DFT results

| Compound | Space group | Theory | Result |
|---|---|---|---|
| AlSc<sub>3</sub>O | Pm-3m | DFT-r2SCAN | superconducting gap Δ 0.080 meV; London penetration depth λ<sub>L</sub> 63 nm; ξ 690 nm; electronic specific heat coefficient γ including electron-phonon enhancement 11 mJ/(K² mol of formula units); density of states at the Fermi level for both spins 0.64 per eV per atom; plasma frequency ω<sub>p</sub> 3.7 eV |
| Mo5Si3 | P63/mcm | DFT-r2SCAN | superconducting gap Δ 0.66 meV; relative spread of SC gap values 24 %; London penetration depth λ<sub>L</sub> 76 nm; ξ 56 nm; electronic specific heat coefficient γ including electron-phonon enhancement 23 mJ/(K² mol of formula units); density of states at the Fermi level for both spins 0.74 per eV per atom |
| WTa<sub>3</sub> | P4/mmm | PBEsol + SOC | superconducting gap Δ 0.46 meV; relative spread of SC gap values 35 %; London penetration depth λ<sub>L</sub> 31 nm; ξ 170 nm; electronic specific heat coefficient γ including electron-phonon enhancement 17 mJ/(K² mol of formula units); density of states at the Fermi level for both spins 1.07 per eV per atom |
| Ti4C3 | C2/m | DFT-r2SCAN | superconducting gap Δ 0.023 meV; London penetration depth λ<sub>L</sub> 71 nm; ξ 2400 nm; electronic specific heat coefficient γ including electron-phonon enhancement 8.0 mJ/(K² mol of formula units); density of states at the Fermi level for both spins 0.36 per eV per atom; plasma frequency ω<sub>p</sub> 3.2 eV |
| LaRhGe2 | Cmcm | DFT-r2SCAN | superconducting gap Δ 0.28 meV; relative spread of SC gap values 34 %; London penetration depth λ<sub>L</sub> 54 nm; ξ 300 nm; electronic specific heat coefficient γ including electron-phonon enhancement 6.5 mJ/(K² mol of formula units); density of states at the Fermi level for both spins 0.43 per eV per atom |
| IrLaP | I4<sub>1</sub>md | DFT-r2SCAN | superconducting gap Δ 0.85 meV; relative spread of SC gap values 39 %; London penetration depth λ<sub>L</sub> 83 nm; ξ 54 nm; electronic specific heat coefficient γ including electron-phonon enhancement 6.6 mJ/(K² mol of formula units); density of states at the Fermi level for both spins 0.52 per eV per atom |
| InPt<sub>2</sub>Y<sub>2</sub> | P4/mbm | DFT-r2SCAN | superconducting gap Δ 0.17 meV; relative spread of SC gap values 58 %; London penetration depth λ<sub>L</sub> 56 nm; ξ 400 nm; electronic specific heat coefficient γ including electron-phonon enhancement 11 mJ/(K² mol of formula units); density of states at the Fermi level for both spins 0.59 per eV per atom |
| Nb<sub>3</sub>B<sub>4</sub> | Immm | DFT-r2SCAN | superconducting gap Δ 0.031 meV; London penetration depth λ<sub>L</sub> 39 nm; ξ 3500 nm; electronic specific heat coefficient γ including electron-phonon enhancement 6.1 mJ/(K² mol of formula units); density of states at the Fermi level for both spins 0.27 per eV per atom; plasma frequency ω<sub>p</sub> 5.8 eV |
| In<sub>3</sub>Rh<sub>2</sub>La<sub>3</sub> | C2/m | DFT-r2SCAN | superconducting gap Δ 0.071 meV; London penetration depth λ<sub>L</sub> 83 nm; ξ 840 nm; electronic specific heat coefficient γ including electron-phonon enhancement 14 mJ/(K² mol of formula units); density of states at the Fermi level for both spins 0.49 per eV per atom; plasma frequency ω<sub>p</sub> 2.9 eV |
| ScB<sub>4</sub> | P4/mbm | DFT-r2SCAN | superconducting gap Δ 0.022 meV; London penetration depth λ<sub>L</sub> 69 nm; ξ 4100 nm; electronic specific heat coefficient γ including electron-phonon enhancement 1.8 mJ/(K² mol of formula units); density of states at the Fermi level for both spins 0.12 per eV per atom; plasma frequency ω<sub>p</sub> 3.3 eV |
| GaPdY | Pnma | DFT-r2SCAN | superconducting gap Δ 0.15 meV; relative spread of SC gap values 32 %; London penetration depth λ<sub>L</sub> 64 nm; ξ 410 nm; electronic specific heat coefficient γ including electron-phonon enhancement 5.9 mJ/(K² mol of formula units); density of states at the Fermi level for both spins 0.54 per eV per atom |
| NiAs-type scandium monotelluride | - | PBEsol + SOC | superconducting gap Δ 0.017 meV; London penetration depth λ<sub>L</sub> 72 nm; ξ 3200 nm; electronic specific heat coefficient γ including electron-phonon enhancement 5.2 mJ/(K² mol of formula units); density of states at the Fermi level for both spins 0.80 per eV per atom; plasma frequency ω<sub>p</sub> 3.2 eV |